Simulation summary

crystal, symmetry, theory, bulk modulus [GPa]
triclinic C6H9Br2IN2, #2, r²SCAN+rVV10, 12